FrLiAm₂O₄ (Cmcm, #63) by DFT (r2SCAN) → net moment 1.50 μB/atom
CaCrMnP₂ (I4̄m2, #119), +1.5% biaxial strain parallel to (100) by DFT-PBEsol → lowest optical phonon at the zone centre (negative if imaginary) 186.0 cm⁻¹
LaPdGa₂ (Cmmm, #65) by DFT (r2SCAN) → energy of formation -0.82 eV/atom
WMo2Te6 (P-6m2) by hybrid DFT (HSE06) → computed least direct gap 1.31 eV, computed band gap with spin-orbit coupling 0.91 eV, computed least direct gap with spin-orbit coupling 0.95 eV
Na2MnRh2S6 (C2/m) by DFT (r2SCAN) → shear modulus 30.0 GPa, Young's modulus 76.0 GPa, Poisson ratio 0.27, density 3.96 g/cm³, hydrostatic bulk modulus 49.0 GPa, universal anisotropy index 1.8
Ta₄V₂Ge₃C₃ (C2/c, #15) by DFT (r2SCAN) → states at Fermi level with spin-orbit coupling 0.36 per eV per atom
Ba₂RuFeS₆ (Fm3̄m, #225) by DFT-PBEsol → volume 20.4 Å³/atom
Ba₂CrNbO₆ (Fm3̄m, #225), [111] axis strained uniaxially by -1.6% by PET-OMat-S (machine-learned potential) (remark: not the ground state) → volume 13.5 Å³/atom
Ti₄Ir₅Zn (P4/mmm, #123) by DFT (r2SCAN) → unscreened plasma energy of free electrons 3.91 eV, least unscreened plasma energy over polarisations 2.33 eV, lowest plasmon 13.46 eV, sunlight absorbed by an opaque piece 43 %, daylight through a 10 nm film 17 %, width of hyperbolic range 0.00 eV
ordered GaP₀.₅As₀.₃₇₅Sb₀.₁₂₅ (P3m1, #156), fixed In₈P₄As₃Sb cell by SCAN → computed band gap 0.00 eV
Mg4Ag5 (P63/mcm) by DFT (r2SCAN) → unscreened plasma energy of free electrons 6.28 eV, lowest plasmon 7.96 eV, plasmonic quality −ε1/ε2 at 633 nm 1.3, sunlight absorbed by an opaque piece 18 %, daylight through a 10 nm film 28 %, width of hyperbolic range 0.00 eV
CaY2Te4 (Cmcm) by r²SCAN+rVV10 → field gradient Vzz (Ca) 2.44 ×10²¹ V/m², field gradient's asymmetry (Ca) 0.40, quadrupole coupling size (Ca) 2.41 MHz, highest NQR line (Ca) 0.508 MHz, field gradient Vzz (Y) -2.63 ×10²¹ V/m², field gradient's asymmetry (Y) 0.12
VFe₃ (I4/mmm, #139) by DFT (r2SCAN) (remark: doubtful) → lowest optical phonon at the zone centre (negative if imaginary) 169.9 cm⁻¹
ordered Mg₂Ge₀.₅Si₀.₅ (P4/mmm, #123), temp. 300 K by DFT (r2SCAN) → frequency below which heat is carried (50%) 89 cm-1, frequency below which heat is carried (90%) 215 cm-1
CrIr/a-HfSiO₄ by r²SCAN with HSE06 band edges (remark: a learned potential made the glass; doubtful) → hole barrier 4.08 eV
LuNi₂Cd (Fm3̄m, #225) by DFT (r2SCAN) → net moment 0.00 μB/atom